Calculated properties

crystal  space group  functional  remark  total spin moment per formula unit [μB]
L21 VNi₂Sn  -  WC  other calculations of this phase find no net moment  0.67
L21 MnFe₂Ga  -  WC  not the ground state; doubtful: the result may owe much to the strain of another method's geometry  5.00
ScAlN₂  Pna2₁  HSEsol  -  0.00
Ca₂LaMg₂In₂  R3̄m  r²SCAN  -  0.75
ThTl₂  Imma  r²SCAN  -  0.00
K2CuCrF6  Fm-3m  r2SCAN+rVV10  -  0.00
BiInO₄  P2/c  r2SCAN+rVV10  -  0.00
Cu2PtO3  Cccm  r2SCAN+U  -  0.00
NaSm(CO₃)₂  R3̄  r²SCAN  4f moments left out  0.00
WSi₂  P6₃/mmc  HSE06+D3  -  0.00
InTaSe₃  Pnma  r²SCAN  -  0.00
CsCuPoTe3  P212121  r2SCAN+rVV10  -  0.00